{"compound": "Mg3ZnO4", "space_group": "P-43m", "system": "interstitial H, in the growth that favours it most", "method": "r²SCAN with HSE06 band edges", "energy of formation for net charge +1 with the electron chemical potential at the VBM [eV]": -1.42, "energy of formation for net charge -1 with the electron chemical potential at the VBM [eV]": 6.21}
{"compound": "intermetallic IrCo", "space_group": "P-6m2, hexagonal", "system": "(11-20) surface, d_slab = 7.9 Å", "method": "DFT-PBEsol", "surface energy γ [J m⁻²]": 3.2}
{"compound": "intermetallic Ba3SrPd", "space_group": "Pmn21, orthorhombic", "method": "r²SCAN+rVV10", "d(log moment)/d(log volume)": -0.16, "bulk modulus of elasticity [GPa]": 13.2}
{"compound": "Si2BAs", "space_group": "P-4, tetragonal", "method": "DFT-r2SCAN", "enthalpy of formation [eV atom⁻¹]": -0.1}